DFT results

formula, space group, functional, result
Pt2CrTiO6, P31m, r2SCAN+U, unit cell volume (60 atoms) 655.8 Å³
Fe(OH)F, Pnma, r²SCAN, unit cell volume 156.3 Å³; number of atoms in the cell 16
BaZn2Bi2, P-3m1, r²SCAN, unit cell volume 155.8 Å³; number of formula units Z 1; volume per atom 31.15 Å³
HfZnIn2, C2/m, r2SCAN+D3(BJ)-ATM+SOC, unit cell volume 155.5 Å³; number of atoms in the cell 8